First-principles data

* MoTiGd$_{2}$O$_{8}$ [I-4]: r2SCAN Mo quadrupolar coupling constant C$_{Q}$ (absolute value) 5.14 MHz, Mo NQR frequency ν$_{NQR}$ (highest line) 1.54 MHz